cubic BeSe (111)A/wurtzite-stannite Cu2CdSiS4 (010) stack by r2SCAN+rVV10 with HSE06 band edges -> valence band offset ΔEv (positive if lower in Cu2CdSiS4) 0.41 eV, conduction band offset ΔEc (positive if lower in Cu2CdSiS4) 1.38 eV
cubic BaSe (100)/cubic PbS (100) stack by r2SCAN+rVV10 with HSE06 band edges -> valence band offset ΔEv (positive if lower in PbS) -1.03 eV, conduction band offset ΔEc (positive if lower in PbS) 1.19 eV
P63/mmc WSe2(0001) on I4/mmm SnF4(001) by r2SCAN+rVV10 with HSE06 band edges -> valence band offset ΔEv (positive if lower in SnF4) 5.26 eV, conduction band offset ΔEc (positive if lower in SnF4) 1.13 eV
rhombohedral Ga2O3 (01-12)/monoclinic InTaO4 (010) stack by r2SCAN+rVV10 with HSE06 band edges -> valence band offset ΔEv (positive if lower in InTaO4) 0.78 eV, conduction band offset ΔEc (positive if lower in InTaO4) 0.06 eV
tetragonal ZnSnP2 (101)/tetragonal CuInSe2 (101) stack, coincidence cell 2 by r2SCAN+rVV10 (remark: this method missed its lab check) -> valence band offset ΔEv (positive if lower in CuInSe2) -0.01 eV, conduction band offset ΔEc (positive if lower in CuInSe2) 1.27 eV
hexagonal WSe2 (0001)/rhombohedral CuAlO2 (01-12) stack by r2SCAN+rVV10 with HSE06 band edges -> valence band offset ΔEv (positive if lower in CuAlO2) 0.68 eV, conduction band offset ΔEc (positive if lower in CuAlO2) -1.40 eV
cubic NaBr (100)/cubic CoAl2O4 (100) stack by r2SCAN+rVV10 with HSE06 band edges -> valence band offset ΔEv (positive if lower in CoAl2O4) -0.696 eV, conduction band offset ΔEc (positive if lower in CoAl2O4) -0.447 eV
Pnnm RuSb2(101) on P4/mmm K2PdCl4(001) by r2SCAN+rVV10 with HSE06 band edges -> valence band offset ΔEv (positive if lower in K2PdCl4) 2.31 eV, conduction band offset ΔEc (positive if lower in K2PdCl4) -0.22 eV
hexagonal WS2 (0001)/cubic AlAs (110) stack by r2SCAN+rVV10 with HSE06 band edges -> valence band offset ΔEv (positive if lower in AlAs) 0.222 eV, conduction band offset ΔEc (positive if lower in AlAs) -0.254 eV
tetragonal Ca4As2O (001)/SiO2 (110) (I-42d) stack by r2SCAN+rVV10 with HSE06 band edges -> valence band offset ΔEv (positive if lower in SiO2) 4.31 eV, conduction band offset ΔEc (positive if lower in SiO2) -1.66 eV
P63/mmc Al5C3N(0001) on Cmc21 BaZnF4(010) by r2SCAN+rVV10 with HSE06 band edges -> valence band offset ΔEv (positive if lower in BaZnF4) 5.71 eV, conduction band offset ΔEc (positive if lower in BaZnF4) 0.84 eV
trigonal Cs2PtC2 (10-10)/cubic GaAs (110) stack by r2SCAN+rVV10 with HSE06 band edges -> valence band offset ΔEv (positive if lower in GaAs) 1.26 eV, conduction band offset ΔEc (positive if lower in GaAs) 1.47 eV
Fm-3m HfO2(111) on Fm-3m Li2O(111) by r2SCAN+rVV10 with HSE06 band edges -> valence band offset ΔEv (positive if lower in Li2O) 0.138 eV, conduction band offset ΔEc (positive if lower in Li2O) -1.10 eV
cubic GaP (110)/cubic Ge (110) stack by r2SCAN+rVV10 with HSE06 band edges -> valence band offset ΔEv (positive if lower in Ge) -1.11 eV, conduction band offset ΔEc (positive if lower in Ge) 0.428 eV; vs measured: the interface of Ge with GaP: valence band offset 0.8 eV (in size, photoemission), conduction band offset 0.77 eV (GaP's edge is the higher, (110) face, amorphous Ge on GaP(110), photoemission)
P63/mmc MoTe2(0001) on P-3m1 MgO2H2(0001) by r2SCAN+rVV10 with HSE06 band edges -> valence band offset ΔEv (positive if lower in MgO2H2) 0.532 eV, conduction band offset ΔEc (positive if lower in MgO2H2) -4.80 eV
F-43m YNiBi(110) on Fm-3m MgO(100), fit 2 by r2SCAN+rVV10 with HSE06 band edges -> valence band offset ΔEv (positive if lower in MgO) 3.95 eV, conduction band offset ΔEc (positive if lower in MgO) -2.53 eV